Simulation summary

[DFT (r2SCAN)] HfMgSb [I4/mmm, no. 139]: magnetic moment = 0.00 Bohr magnetons per atom
[DFT (r2SCAN)] AlO7TaY2 [P2_1, no. 4]: magnetic moment = 0.00 Bohr magnetons per atom
[r2SCAN+rVV10] AsGd2Sb [R-3m, no. 166]: magnetic moment = 0.00 Bohr magnetons per atom
[hybrid DFT (HSE06)] RbBaCuC4 [I4mm]: magnetic moment = 0.00 Bohr magnetons per atom
[DFT (r2SCAN)] Be5Zn [F-43m, no. 216]: magnetic moment = 0.00 Bohr magnetons per atom
[DFT (PBE)] SrNi2 [P4/nmm]: magnetic moment = 0.00 Bohr magnetons per atom
[r2SCAN+rVV10] I2S6Se2 [C2/c, no. 15]: magnetic moment = 0.00 Bohr magnetons per atom
[r2SCAN+rVV10] MoNTe [P4/nmm, no. 129]: magnetic moment = 0.00 Bohr magnetons per atom